First-principles data

PTe<sub>2</sub>O<sub>7</sub> (Pca2<sub>1</sub>) was studied in DFT-r2SCAN, where its energy above hull equals 100 meV/atom, its cohesive energy equals 4.17 eV/atom, its density equals 4.76 g/cm³ and its formation energy with spin-orbit coupling equals -1.376 eV/atom.
Within DFT-r2SCAN, Ga<sub>2</sub>MnSc<sub>6</sub> (P-62m) is found to have a mean Bader charge (Sc) of 1.25 e, a mean Bader charge (Mn) of -2.97 e and a mean Bader charge (Ga) of -2.28 e.
Tl2PbNp3O12 (R-3m) was studied in DFT-r2SCAN, where its theoretical band gap equals 0.00 eV.
Within r2SCAN+rVV10 with HSE06 band edges, the CsO(011)/SrTiO<sub>3</sub>(100) heterojunction, lattice match 2 is found to have a valence offset (film less substrate) of 2.57 eV and a conduction offset (film less substrate) of 2.46 eV.
AlGaAu<sub>2</sub>Sr (P4/nmm) was studied in DFT-r2SCAN, where its electrons per atom (filled shells, Al 3p) equals 2.5 and its band centre from the Fermi level (filled shells, Al 3p) equals -3.03 eV.
Within r2SCAN+rVV10, Pb<sub>3</sub>Na<sub>2</sub>Br<sub>8</sub> (C2/m) is found to have an energy above hull of 49 meV/atom, a cohesive energy of 3.04 eV/atom, a density of 4.97 g/cm³ and a formation energy with spin-orbit coupling of -1.170 eV/atom.
Ba2HfO4 (I4/mmm) was studied in DFT-r2SCAN, where its gap slope with pressure equals -6.5 meV/GPa, its theoretical gap slope with log volume equals 0.77 eV, its theoretical least direct gap slope with log volume equals 0.32 eV and its hydrostatic bulk modulus equals 119 GPa.
Within DFT-r2SCAN, ordered Fe<sub>3</sub>Ga<sub>0.2</sub>Al<sub>0.8</sub> (P4/mmm) is found to have a shear modulus of 47.2 GPa, a Young's modulus of 130 GPa, a Poisson ratio of 0.37, a density of 6.98 g/cm³, a hydrostatic bulk modulus of 171 GPa and a universal anisotropy index of 35.
Sn<sub>3</sub>TeS<sub>8</sub> (R-3m) was studied in r2SCAN + spin-orbit coupling (remark: The undoped crystal's own electrons and holes change the coefficient by 10 μV/K or more up to 10¹⁹ per cm³ at 600 K and up to 10¹⁹ at 900 K, and the second set's often at heavier doping and lower temperature too. Those values, of which some even have their sign reversed, hang on the gap, and on giving electrons and holes the same relaxation time. r2SCAN usually makes a gap too narrow. HSE06 gives these bands a gap of 0.96 eV), where its undoped Seebeck coefficient (a, 300 K) equals -183 μV/K, its undoped Seebeck coefficient (a, 600 K) equals -101 μV/K, its undoped Seebeck coefficient (a, 900 K) equals -78 μV/K, its undoped Seebeck coefficient (c, 300 K) equals -642 μV/K, its undoped Seebeck coefficient (c, 600 K) equals -347 μV/K and its undoped Seebeck coefficient (c, 900 K) equals -254 μV/K.
RbCdCl3 (P63/mmc) (+1.5% biaxial strain in the (10-10) plane, other dimensions held) was studied in PET-OMat-S (machine-learned potential), where its lowest optical phonon at the zone centre (negative if imaginary) equals -31.47 cm⁻¹.
the PtTe(0001)/NaCl(100) interface was studied in r2SCAN+rVV10 (remark: this method failed a lab check: work of separation), where its work of separation equals 0.23 J/m².
Within DFT-r2SCAN, CoHfScSi<sub>2</sub> (C2/m) is found to have an electrons per atom (filled shells, Si 3p) of 3.1 and a band centre from the Fermi level (filled shells, Si 3p) of -3.41 eV.
Zn<sub>3</sub>PtSc<sub>2</sub> (Fmmm) was studied in DFT-r2SCAN, where its states at the Fermi level equals 0.46 per eV per atom.
Within r2SCAN+rVV10, Sr2NCl3 (C2/m) is found to have an energy above hull of 85 meV/atom, a cohesive energy of 4.40 eV/atom and a density of 3.44 g/cm³.
InAgY<sub>3</sub> (Cmcm) was studied in DFT-r2SCAN, where its resistivity times mean free path along worst axis equals 166 ×10⁻¹⁶ Ω m².
B2Fe2Tm (I4/mmm) was studied in DFT-r2SCAN, where its unscreened plasma energy of free electrons equals 4.26 eV, its least unscreened plasma energy over polarisations equals 3.97 eV, its lowest plasmon equals 19.36 eV, its sunlight absorbed by an opaque piece equals 44 %, its daylight through a 10 nm film equals 21 % and its width of hyperbolic range equals 0.00 eV.
Al<sub>2</sub>Sr<sub>2</sub>O<sub>5</sub> (C2/m) was studied in DFT-r2SCAN, where its theoretical smallest direct gap equals 4.769 eV.
C12H16AuS8 (P1) was studied in r2SCAN+rVV10, where its permittivity at 633 nm (ε1) equals 4.5 and its permittivity at 633 nm (ε2) equals 0.18.
The (10-10) surface of LaAg3Zn2 (P63/mmc) (11.8 Å film) was studied in DFT-r2SCAN, where its surface energy equals 1.06 J/m2.
Within DFT-HSE06, CrIr3 (Pm-3m) (remark: doubtful) is found to have a density of states within about 0.2 eV of the Fermi level of 0.492 states/eV per atom, a spin polarisation near the Fermi level of 41.28 % and a largest spin moment on one atom of 2.882 μB.
Pd<sub>3</sub>Ti<sub>2</sub> (Cmcm) was studied in DFT-r2SCAN, where its bulk modulus equals 171 GPa.
Within DFT-r2SCAN, Al<sub>2</sub>Pt<sub>3</sub>La (Cmcm) is found to have an absorption of a small sphere in water (400 to 700 nm) of 17 μm²/μm³ and an absorption of a small sphere in water (700 to 1350 nm) of 5.1 μm²/μm³.
a vertical PtSe<sub>2</sub>/WSi<sub>2</sub>N<sub>4</sub> heterostructure of monolayers was studied in r2SCAN+rVV10 with HSE06 band edges, where its electron barrier from the lower sheet into the upper equals -1.12 eV.
Within r2SCAN + spin-orbit coupling, conduction electrons in AgTlI<sub>2</sub> (I4/mcm) is found to have a highest power factor over relaxation time (300 K) of 3.2 ×10¹⁰ W/(m K² s), a highest power factor over relaxation time (600 K) of 9.2 ×10¹⁰ W/(m K² s) and a highest power factor over relaxation time (900 K) of 17 ×10¹⁰ W/(m K² s).
Sb<sub>2</sub>O<sub>3</sub> (P6<sub>3</sub>mc) (at a pressure of 12 GPa) was studied in SOGGA11-X, where its theoretical smallest direct gap equals 2.980 eV. Experiment gives Sb2O3 (orthorhombic, Pccn) at ambient pressure an optical gap of 3.3 eV.
Within DFT-HSE06, AgGeNbO<sub>5</sub>(100) surface (C2/c) (outermost layer O, subsurface O and AgGeNbO, from the bulk band edges) is found to have a surface ionization energy of 6.67 eV.
Within r2SCAN+rVV10, the MoO<sub>3</sub>(100)/cubic C(110) interface is found to have a shortest distance across of 1.39 Å.
Co<sub>3</sub>Si (Cmcm) was studied in DFT-HSE06 (remark: doubtful: it relaxed to a cell whose proportions differ from the given one's by over 8%), where its theoretical band gap equals 0.00 eV. When Co3Si (phase not stated) is measured, the band gap is 0 eV (metallic, no gap).
A Si atom occupying a B lattice site (Si<sub>B</sub>) in Bi<sub>2</sub>BaB<sub>4</sub>O<sub>10</sub> (P2<sub>1</sub>/c) (4e site (0.22, 0.58, 0.33)) was studied in r2SCAN with HSE06 band edges, where its emission width at 300 K (hole capture at charge 0) equals 0.67 eV.
Within r2SCAN+rVV10, Sr14Sn3P12 (R3) is found to have a mean Bader charge (Sr) of 1.41 e, a mean Bader charge (Sn) of 0.47 e and a mean Bader charge (P) of -1.76 e.
N on O's site in Ba2LaSbO6 (R-3) (in the growth that favours it most) was studied in r2SCAN with HSE06 band edges, where its formation energy with Fermi level at valence band top (charge +1) equals 1.48 eV, its formation energy with Fermi level at valence band top (charge 0) equals 2.96 eV and its formation energy with Fermi level at valence band top (charge -1) equals 5.26 eV.
ZnIn2TeS3 (P1) was studied in r2SCAN+rVV10 and r2SCAN, where its largest shear thickness coupling k2 equals 3.2 %, its largest clamped film e31f equals 0.29 C/m² and its largest harvesting figure equals 0.9 GPa.